First-principles data

| compound | space group | functional | −Re(ε)/Im(ε) at a wavelength of 555 nm | reflectivity at 555 nm [%] | polarization-dependent reflectance difference (555 nm) [points] |
|---|---|---|---|---|---|
| rhombohedral Ta₄SrO₈ | R3m | r2SCAN meta-GGA | 0.23 | 41 | 43 |